Compound & Space group & Case & Theory & Result \\
\hline
Rb$_2$Ga$_2$PbSn & P4mm, tetragonal & - & MACE-MPA-0 (machine-learned potential) & G$_{Hill}$ 7.94 GPa; Young's modulus E in the Hill approximation 19.93 GPa; stiffness matrix element C11 24.75 GPa; stiffness matrix element C12 10.82 GPa; stiffness matrix element C13 8.17 GPa; stiffness matrix element C33 19.82 GPa \\
palladium trichloride (PdCl$_3$) & C2/c, monoclinic & - & r2SCAN & calculated E$_{gap}$ 0.7 eV \\
AgV$_2$F$_{12}$ & P-1, triclinic & - & r²SCAN+rVV10 & net magnetisation M of the isolated layer 1 μB per formula unit; geometric thickness of one layer (without vdW radii) 7.38 Å; interlayer d-spacing of the bulk 8.30 Å; d$_{min}$ (interlayer, atom to atom) 2.79 Å \\
Ca$_3$Ge(SO$_4$)$_2$(OH)$_6$·3H$_2$O & P6$_3$/mmc, hexagonal & - & r2SCAN & EFG V$_{zz}$ (Ca) -2.41 ×10²¹ V/m²; asymmetry parameter η of the Ca EFG tensor 0.41; magnitude of the Ca quadrupole coupling constant 2.37 MHz; highest-frequency Ca NQR line 0.500 MHz; EFG V$_{zz}$ (Ge) 0.29 ×10²¹ V/m²; asymmetry parameter η of the Ge EFG tensor 0.00 \\
ordered RbNaCdTe$_{0.5}$Se$_{1.5}$ & Pm, monoclinic & - & HSE06 & calculated E$_{gap}$ 2.3 eV \\
Ti4VGa3 & I4/mmm & - & r2SCAN & elastic constant C$_{11}$ 244 GPa; elastic constant C$_{12}$ 42.6 GPa; elastic constant C$_{13}$ 122 GPa; elastic constant C$_{33}$ 167 GPa; elastic constant C$_{44}$ 99.2 GPa; elastic constant C$_{66}$ 27.0 GPa \\
aluminum nitride (AlN) & - & complex of Y incorporated on the Al sublattice and a H interstitial defect & HSE06 & E$_b$ (Y$_{Al}$[0] + H$_{i}$[1+] ⇌ (Y$_{Al}$-H$_{i}$)[1+], positive if bound) 0.79 eV; E$_b$ (Y$_{Al}$[0] + H$_{i}$[1-] ⇌ (Y$_{Al}$-H$_{i}$)[1-], positive if bound) 0.46 eV \\
LaGaOSeS & P2$_1$/m, monoclinic & - & HSE12s+SOC & calculated E$_{gap}$ 2.8 eV \\
SrAg$_2$In$_2$ & I4/mmm, tetragonal & - & r2SCAN & hyperbolic bandwidth 0.00 eV; mean interband ε″ (800–2500 nm) 29 \\
Ba$_5$As$_2$O$_2$ & Ima2, orthorhombic & valence-band holes & r²SCAN + spin-orbit coupling & Seebeck coefficient at 300 K and a carrier concentration of 1e+18 cm⁻³ 615 μV/K; Seebeck coefficient at 300 K and a carrier concentration of 1e+19 cm⁻³ 417 μV/K; Seebeck coefficient at 300 K and a carrier concentration of 1e+20 cm⁻³ 221 μV/K; Seebeck coefficient at 300 K and a carrier concentration of 1e+21 cm⁻³ 48 μV/K \\
Ni$_4$Pd$_{15}$Au & P4/mmm, tetragonal & - & r2SCAN & magnetic moment 0.4 μ_B/atom \\
LaIrIn2Bi & P4/mmm & - & r²SCAN+rVV10 & partial DOS of Bi 6p states at E$_F$ per eV and Bi atom 1.26 \\